Computed values

Q: What does DFT (r2SCAN) give for a neutral S vacancy (site 1 of 3) in MgZn5S3Te3 (P3m1) (36-atom cell, from the pure elements)?
A: The energy of formation is 3.8 eV.

Task: estimate the HSE06 with spin–orbit coupling result for the interface of In0.375Al0.25Ga0.375As with GaAs0.3125Sb0.6875 (substrate: InP(001)).
Answer: conduction band offset Ec(second layer) − Ec(first layer) 0.319 eV, valence band offset Ev(first layer) − Ev(second layer) -0.664 eV, theoretical band gap Eg of the first layer 0.997 eV and theoretical band gap Eg of the second layer 0.652 eV

Q: What does DFT (r2SCAN) give for Zr2Ru3Al (P4/mmm, no. 123)?
A: The unscreened Drude plasma energy is 5.02 eV, the minimum unscreened ħω_p over polarizations is 4.66 eV, the lowest plasmon excitation energy is 14.50 eV, the total solar absorptance of an opaque surface is 48 %, the light transmittance τv of a 10 nm layer is 20 % and the width of the hyperbolic region is 0.00 eV.

Task: estimate the DFT (r2SCAN) result for FeCuGe (P4/nmm, no. 129).
Answer: formation energy per atom 0.1 eV atom⁻¹

Q: What does DFT (r2SCAN) give for the (210) surface of Pt2Cu (Pnma)?
A: The work function Φ is 5.5 eV.

Q: What does r2SCAN with HSE06 band edges give for Pt3Ni on amorphous Al2O3 (remark: a learned potential made the glass; doubtful)?
A: The Schottky barrier Φp is 3.26 eV.

Q: What does r2SCAN+rVV10 give for HfGeTe (P4/nmm, no. 129)?
A: The N(EF) including spin-orbit coupling is 0.12 per eV per atom.

Q: What does vdW-DF3-opt1 give for a (100)-oriented Ta2WB2 surface (P4/mbm, no. 127) (t_film = 9.1 Å)?
A: The work function Φ is 4.5 eV.

Task: estimate the r2SCAN with HSE06 band edges result for substitutional Al on the Zn site (AlZn) in Zn4Se3S (R3m, no. 160) (on the 3a site, fractional coordinates 0, 0, 0).
Answer: trap level Et − Ev (0/+1) 2.45 eV and donor ionization energy (0/+1) 0.02 eV

Q: What does r2SCAN+rVV10 give for Rb2CuFeSe4 (Fddd, no. 70)?
A: The Se 4p PDOS per atom integrated over occupied states is 4.8 and the occupied Se 4p band center relative to the Fermi level is -2.41 eV.

Q: What does DFT (r2SCAN) give for a neutral Pt-on-Ge antisite in CaPt4Ge2 (P42/mnm) (28-atom cell)?
A: The mean radial shift ⟨Δr⟩ of the defect's first neighbours (negative if inward) is 0.117 Å and the largest host-atom relaxation distance is 0.202 Å.

Q: What does DFT (r2SCAN) give for a neutral Mn vacancy (VMn) in L10 MnGa (P4/mmm, no. 123) (manganese chemical potential at its upper limit)?
A: The energy of formation is 1.0 eV.